DFT results

Formula & Symmetry & Method & Density [g/cm³] & Energy above competing phases [meV/atom] & Cohesive energy [eV/atom] & measured \\
\hline
LuCuSe2 & P3m1 & r2SCAN+rVV10 & 7.48 & 14 & 4.87 & LuCuSe2 (trigonal, P-3): density 7.35 g/cm³ (X-ray) \\